Within r2SCAN, Pd8Ga2Te (Immm) is found to have an electrons per atom (filled shells, Te 5s) of 1.7, a band centre from the Fermi level (filled shells, Te 5s) of -12.67 eV, an electrons per atom (filled shells, Te 5p) of 3.8 and a band centre from the Fermi level (filled shells, Te 5p) of -5.34 eV.

VP2O4Cl7 (P-1) was studied in r2SCAN+rVV10, where its electrons per atom (filled shells, V 3d) equals 3.0, its band centre from the valence band top (filled shells, V 3d) equals -3.02 eV, its electrons per atom (filled shells, P 3p) equals 1.3, its band centre from the valence band top (filled shells, P 3p) equals -5.45 eV, its electrons per atom (filled shells, O 2p) equals 4.8 and its band centre from the valence band top (filled shells, O 2p) equals -2.99 eV.

Within r2SCAN, ScHf2Zn2 (Cmcm) is found to have an electrons per atom (filled shells, Sc 3d) of 2.0, a band centre from the Fermi level (filled shells, Sc 3d) of -1.62 eV, an electrons per atom (filled shells, Hf 5d) of 3.4, a band centre from the Fermi level (filled shells, Hf 5d) of -1.74 eV, an electrons per atom (filled shells, Zn 3d) of 9.9 and a band centre from the Fermi level (filled shells, Zn 3d) of -7.35 eV.

Within r2SCAN+rVV10, ReF7 (P-1) is found to have an electrons per atom (filled shells, Re 5d) of 3.4, a band centre from the valence band top (filled shells, Re 5d) of -5.33 eV, an electrons per atom (filled shells, F 2p) of 5.4 and a band centre from the valence band top (filled shells, F 2p) of -2.29 eV.

Within r2SCAN+rVV10, Ba8As3PI4 (R-3m) is found to have an electrons per atom (filled shells, Ba 5p) of 6.0, a band centre from the valence band top (filled shells, Ba 5p) of -12.85 eV, an electrons per atom (filled shells, As 4s) of 1.8, a band centre from the valence band top (filled shells, As 4s) of -8.26 eV, an electrons per atom (filled shells, As 4p) of 5.0 and a band centre from the valence band top (filled shells, As 4p) of -0.31 eV.

Within r2SCAN+rVV10, AgCu2SbTe4 (I-42m) is found to have an electrons per atom (filled shells, Sb 5p) of 2.9, an electrons per atom (filled shells, Te 5s) of 1.8, a band centre from the Fermi level (filled shells, Te 5s) of -11.75 eV, an electrons per atom (filled shells, Te 5p) of 4.5 and a band centre from the Fermi level (filled shells, Te 5p) of -3.30 eV.

Within r2SCAN, Ni4AlSi3 (R3) is found to have an electrons per atom (filled shells, Ni 3d) of 8.9, a band centre from the Fermi level (filled shells, Ni 3d) of -3.21 eV, an electrons per atom (filled shells, Al 3p) of 2.4, a band centre from the Fermi level (filled shells, Al 3p) of -5.73 eV, an electrons per atom (filled shells, Si 3p) of 3.0 and a band centre from the Fermi level (filled shells, Si 3p) of -5.71 eV.

LiYMo3O8 (P3m1) was studied in r2SCAN+U, where its electrons per atom (filled shells, Y 4d) equals 1.0, its band centre from the valence band top (filled shells, Y 4d) equals -4.42 eV, its electrons per atom (filled shells, Mo 4d) equals 3.7, its band centre from the valence band top (filled shells, Mo 4d) equals -3.85 eV, its electrons per atom (filled shells, O 2p) equals 5.0 and its band centre from the valence band top (filled shells, O 2p) equals -3.89 eV.

LaNiRhSbP (P4/nmm) was studied in r2SCAN, where its electrons per atom (filled shells, Rh 4d) equals 8.3, its band centre from the Fermi level (filled shells, Rh 4d) equals -3.16 eV, its electrons per atom (filled shells, Sb 5s) equals 1.5, its band centre from the Fermi level (filled shells, Sb 5s) equals -10.05 eV, its electrons per atom (filled shells, Sb 5p) equals 3.6 and its band centre from the Fermi level (filled shells, Sb 5p) equals -3.58 eV.

Within r2SCAN, Sr3Ag11 (Immm) is found to have an electrons per atom (filled shells, Ag 4d) of 9.9 and a band centre from the Fermi level (filled shells, Ag 4d) of -4.81 eV.

Within r2SCAN, BaNiSi (Cmce) is found to have an electrons per atom (filled shells, Ba 5p) of 6.0, a band centre from the Fermi level (filled shells, Ba 5p) of -13.76 eV, an electrons per atom (filled shells, Ni 3d) of 8.9, a band centre from the Fermi level (filled shells, Ni 3d) of -2.05 eV, an electrons per atom (filled shells, Si 3p) of 3.6 and a band centre from the Fermi level (filled shells, Si 3p) of -2.36 eV.

Within r2SCAN, ordered Ta1.5Nb0.5Os (Cmmm) is found to have an electrons per atom (filled shells, Ta 5d) of 3.9, a band centre from the Fermi level (filled shells, Ta 5d) of -3.18 eV, an electrons per atom (filled shells, Nb 4d) of 4.5, a band centre from the Fermi level (filled shells, Nb 4d) of -2.27 eV, an electrons per atom (filled shells, Os 5d) of 6.9 and a band centre from the Fermi level (filled shells, Os 5d) of -3.69 eV.

Within r2SCAN, IrPdAl2 (P4/mmm) is found to have an electrons per atom (filled shells, Ir 5d) of 8.2, a band centre from the Fermi level (filled shells, Ir 5d) of -3.80 eV, an electrons per atom (filled shells, Pd 4d) of 9.4, a band centre from the Fermi level (filled shells, Pd 4d) of -4.19 eV, an electrons per atom (filled shells, Al 3p) of 2.2 and a band centre from the Fermi level (filled shells, Al 3p) of -4.95 eV.

Ti4Sb2AsP (P-3m1) was studied in r2SCAN, where its electrons per atom (filled shells, As 4s) equals 1.6, its band centre from the Fermi level (filled shells, As 4s) equals -11.94 eV, its electrons per atom (filled shells, As 4p) equals 3.9, its band centre from the Fermi level (filled shells, As 4p) equals -3.96 eV, its electrons per atom (filled shells, P 3p) equals 3.9 and its band centre from the Fermi level (filled shells, P 3p) equals -4.02 eV.

AgZrO(AsO4) (C2/c) was studied in r2SCAN, where its electrons per atom (filled shells, Ag 4d) equals 9.9, its band centre from the valence band top (filled shells, Ag 4d) equals -1.23 eV, its electrons per atom (filled shells, Zr 4d) equals 1.7, its band centre from the valence band top (filled shells, Zr 4d) equals -4.08 eV, its electrons per atom (filled shells, As 4s) equals 0.5 and its band centre from the valence band top (filled shells, As 4s) equals -9.58 eV.

Within r2SCAN+rVV10, Cs2PtAs (Amm2) is found to have an electrons per atom (filled shells, As 4p) of 4.1 and a band centre from the Fermi level (filled shells, As 4p) of -2.47 eV.

Within r2SCAN+rVV10, C5H7N2O3PZn (P21/c) is found to have an electrons per atom (filled shells, Zn 3d) of 9.9, a band centre from the valence band top (filled shells, Zn 3d) of -4.88 eV, an electrons per atom (filled shells, C 2p) of 2.8, a band centre from the valence band top (filled shells, C 2p) of -5.34 eV, an electrons per atom (filled shells, P 3p) of 1.5 and a band centre from the valence band top (filled shells, P 3p) of -6.08 eV.

BaCaSn2O6 (Pmc21) was studied in r2SCAN, where its electrons per atom (filled shells, O 2p) equals 5.2 and its band centre from the valence band top (filled shells, O 2p) equals -1.69 eV.

Y2NpPuO8 (P-1) was studied in r2SCAN+U, where its electrons per atom (filled shells, Pu 6d) equals 1.4, its band centre from the valence band top (filled shells, Pu 6d) equals -3.92 eV, its electrons per atom (filled shells, Pu 5f) equals 4.7, its band centre from the valence band top (filled shells, Pu 5f) equals -1.93 eV, its electrons per atom (filled shells, O 2p) equals 4.7 and its band centre from the valence band top (filled shells, O 2p) equals -2.77 eV.

Within r2SCAN, Ti6CrGa5 (Immm) is found to have an electrons per atom (filled shells, Ga 4p) of 2.5 and a band centre from the Fermi level (filled shells, Ga 4p) of -3.15 eV.

KLiPdF5 (C2/c) was studied in r2SCAN, where its electrons per atom (filled shells, K 3p) equals 6.0, its band centre from the valence band top (filled shells, K 3p) equals -11.90 eV, its electrons per atom (filled shells, Pd 4d) equals 7.9, its band centre from the valence band top (filled shells, Pd 4d) equals -3.36 eV, its electrons per atom (filled shells, F 2p) equals 5.7 and its band centre from the valence band top (filled shells, F 2p) equals -4.29 eV.

Mn2Fe3W(PO4)6 (R3) was studied in r2SCAN+U, where its electrons per atom (filled shells, Mn 3d) equals 5.1, its band centre from the valence band top (filled shells, Mn 3d) equals -2.55 eV, its electrons per atom (filled shells, Fe 3d) equals 5.6, its band centre from the valence band top (filled shells, Fe 3d) equals -6.53 eV, its electrons per atom (filled shells, W 5d) equals 3.3 and its band centre from the valence band top (filled shells, W 5d) equals -5.22 eV.

Sc2Ni9In (R-3m) was studied in r2SCAN, where its electrons per atom (filled shells, Sc 3d) equals 1.9, its band centre from the Fermi level (filled shells, Sc 3d) equals -2.49 eV, its electrons per atom (filled shells, Ni 3d) equals 8.9, its band centre from the Fermi level (filled shells, Ni 3d) equals -2.06 eV, its electrons per atom (filled shells, In 5s) equals 1.3 and its band centre from the Fermi level (filled shells, In 5s) equals -6.47 eV.

LaYNi2P2 (P-3m1) was studied in r2SCAN, where its electrons per atom (filled shells, La 5d) equals 2.2, its electrons per atom (filled shells, La 4f) equals 0.2, its band centre from the Fermi level (filled shells, La 4f) equals -2.00 eV, its electrons per atom (filled shells, Y 4d) equals 2.1, its electrons per atom (filled shells, Ni 3d) equals 8.9 and its band centre from the Fermi level (filled shells, Ni 3d) equals -1.98 eV.

La2Pt6ZnP (Pmmn) was studied in r2SCAN, where its electrons per atom (filled shells, Zn 3d) equals 9.9, its band centre from the Fermi level (filled shells, Zn 3d) equals -7.42 eV, its electrons per atom (filled shells, P 3p) equals 3.5 and its band centre from the Fermi level (filled shells, P 3p) equals -5.54 eV.

NH4GdP4O12 (C2/c) was studied in r2SCAN, where its electrons per atom (filled shells, N 2p) equals 4.2, its band centre from the valence band top (filled shells, N 2p) equals -6.76 eV, its electrons per atom (filled shells, H 1s) equals 0.4, its band centre from the valence band top (filled shells, H 1s) equals -6.90 eV, its electrons per atom (filled shells, Gd 5d) equals 1.1 and its band centre from the valence band top (filled shells, Gd 5d) equals -3.56 eV.

Within r2SCAN, YMgInSn (Pmmm) is found to have an electrons per atom (filled shells, Sn 5s) of 1.4, a band centre from the Fermi level (filled shells, Sn 5s) of -7.62 eV, an electrons per atom (filled shells, Sn 5p) of 3.0 and a band centre from the Fermi level (filled shells, Sn 5p) of -2.85 eV.

Within r2SCAN, Zr4PdGe (P4/mcc) is found to have an electrons per atom (filled shells, Zr 4d) of 3.0, a band centre from the Fermi level (filled shells, Zr 4d) of -1.55 eV, an electrons per atom (filled shells, Pd 4d) of 9.2, a band centre from the Fermi level (filled shells, Pd 4d) of -4.01 eV, an electrons per atom (filled shells, Ge 4s) of 1.3 and a band centre from the Fermi level (filled shells, Ge 4s) of -9.00 eV.

La3Ni4In7 (C2/m) was studied in r2SCAN, where its electrons per atom (filled shells, In 5s) equals 1.1, its band centre from the Fermi level (filled shells, In 5s) equals -5.71 eV, its electrons per atom (filled shells, In 5p) equals 2.1 and its band centre from the Fermi level (filled shells, In 5p) equals -2.70 eV.

Within r2SCAN, Hf3C2O (C2/m) is found to have an electrons per atom (filled shells, Hf 5d) of 2.6, a band centre from the Fermi level (filled shells, Hf 5d) of -4.33 eV, an electrons per atom (filled shells, C 2p) of 3.4, a band centre from the Fermi level (filled shells, C 2p) of -4.02 eV, an electrons per atom (filled shells, O 2p) of 4.9 and a band centre from the Fermi level (filled shells, O 2p) of -6.99 eV.

Within r2SCAN, LaEu3Si4 (Pmm2) is found to have an electrons per atom (filled shells, La 5d) of 2.2, a band centre from the Fermi level (filled shells, La 5d) of -2.05 eV, an electrons per atom (filled shells, La 4f) of 0.1, a band centre from the Fermi level (filled shells, La 4f) of -1.61 eV, an electrons per atom (filled shells, Eu 5d) of 1.7 and a band centre from the Fermi level (filled shells, Eu 5d) of -2.35 eV.

K3As2Te4 (C2/c) was studied in r2SCAN+rVV10, where its electrons per atom (filled shells, Te 5s) equals 1.8, its band centre from the Fermi level (filled shells, Te 5s) equals -10.40 eV, its electrons per atom (filled shells, Te 5p) equals 4.6 and its band centre from the Fermi level (filled shells, Te 5p) equals -1.77 eV.